GGA-PBEsol predicts that Sr2Au3Al4As (P-4m2) has a volume per atom of 21 A^3/atom. r²SCAN gives Cs2CrTe2 (Ibam) a volume per atom of 44 A^3/atom.